First-principles data

1. PtAg3 (Pm-3m), +1% uniaxial strain along [001]: HSE06 volume 17 Å³/atom
2. actinium scandium indium sulfide (Ac₂ScInS₆) (P2₁/c, monoclinic): r²SCAN field gradient Vzz (Sc) 1.84 ×10²¹ V/m², field gradient's asymmetry (Sc) 0.15, quadrupole coupling size (Sc) 9.81 MHz, highest NQR line (Sc) 2.10 MHz, field gradient Vzz (In) 5.15 ×10²¹ V/m², field gradient's asymmetry (In) 0.34
3. TmAgSi (P-62m), holes: r²SCAN + SOC (remark: The undoped crystal's own electrons and holes change the coefficient by 10 μV/K or more up to 10²¹ per cm³ at 300 K, up to 10²¹ at 600 K and up to 10²¹ at 900 K, and the second set's often at heavier doping and lower temperature too. Those values, of which some even have their sign reversed, hang on the overlap, and on giving electrons and holes the same relaxation time. r2SCAN can close a real gap. In the DFT code and without spin-orbit coupling, HSE06 gives these bands no gap) Seebeck coefficient at 900 K (doping 1e+18 per cm³) -7 μV/K, Seebeck coefficient at 900 K (doping 1e+19 per cm³) -6 μV/K, Seebeck coefficient at 900 K (doping 1e+20 per cm³) -1 μV/K, Seebeck coefficient at 900 K (doping 1e+21 per cm³) 49 μV/K
4. Be₂TeSe (I4̄2d, tetragonal): r²SCAN elastic constant (C11) 116 GPa, elastic constant (C12) 44.2 GPa, elastic constant (C13) 44.7 GPa, elastic constant (C33) 116 GPa, elastic constant (C44) 60.7 GPa, elastic constant (C66) 60.3 GPa
5. GaY2Ag (Fm-3m), on the lattice of MgY2Ag: LDA calculated band gap 0.0 eV
6. lithium silver neptunium oxide (Li₂AgNpO₆) (C2/m, monoclinic): r²SCAN + SOC r2SCAN gap with the coupling 0.46 eV
7. Co₄Cu₃Ag₃Al₄ intermetallic (P1̄, triclinic): PBEsol volume 13 Å³/atom
8. PbTeO₃ (P4₁, tetragonal), temperature: 300: Boltzmann equation in PET-MAD, on a structure that the potential relaxed and DFT didn't mean lattice thermal conductivity at 300 K by the Boltzmann equation in a learned potential 0.65 W/(m K), lattice thermal conductivity in its best direction at 300 K by the Boltzmann equation in a learned potential 0.66 W/(m K), lattice thermal conductivity in its worst direction at 300 K by the Boltzmann equation in a learned potential 0.65 W/(m K), ratio of the best direction's lattice thermal conductivity to the worst's at 300 K by the Boltzmann equation in a learned potential 1.01, mean lattice thermal conductivity with one isotope of each element at 300 K by the Boltzmann equation in a learned potential 0.65 W/(m K), mean width of the phonons, as a share of their frequency, at 300 K by the Boltzmann equation in a learned potential 7.89 %
9. CsPbPS₄ (Pnma, orthorhombic): r²SCAN+rVV10 shifted to the HSE06 gap refractive index at 589 nm (along a) 2.38, refractive index at 589 nm (along b) 2.42, refractive index at 589 nm (along c) 2.50
10. Pb₃Se₂I₂ (C2/m, monoclinic): r²SCAN formation energy -0.8 eV/atom
11. YCu₅Al₇ intermetallic (Imm2, orthorhombic): r²SCAN field gradient Vzz (Y) 0.24 ×10²¹ V/m², field gradient's asymmetry (Y) 0.52
12. wurtzite-derived ZnSiN₂, Zn 2p3/2 level: HSE06 binding energy from the valence band top 1016.82 eV
13. TaWMo₂ intermetallic (P4/mmm, tetragonal): r²SCAN field gradient Vzz (Mo) 0.21 ×10²¹ V/m², field gradient's asymmetry (Mo) 0.00, quadrupole coupling size (Mo) 0.110 MHz, highest NQR line (Mo) 0.033 MHz
14. tin sulfide (SnS₂) (R3̄m, rhombohedral): HSE06 calculated least direct gap 2.48 eV, calculated band gap with spin-orbit coupling 2.17 eV, calculated least direct gap with spin-orbit coupling 2.48 eV [experiment: SnS2 (CdI2 type, P-3m1): smallest direct gap 2.88 eV (single crystal, forbidden direct transitions, optical absorption); SnS2 (P-3m1): band gap 2.28 eV (single crystal, p-type, halogen-free vapor transport, 5% excess sulfur)]
15. Y2V2O7 (P-1), at 600 K: r²SCAN+U cubic forces at classical thermal displacements percent of harmonic 23, four phonon percent of heat carrying phonons scattering 12, tunnelling percent of conductivity 18
16. LaYCu₂GeSi (P3m1, trigonal): r²SCAN states at the Fermi level per eV per atom of its element (La 5d) 0.74, states at the Fermi level per eV per atom of its element (La 4f) 0.030, states at the Fermi level per eV per atom of its element (Y 4d) 0.27, states at the Fermi level per eV per atom of its element (Cu 3d) 0.069, states at the Fermi level per eV per atom of its element (Ge 4s) 0.003, states at the Fermi level per eV per atom of its element (Ge 4p) 0.14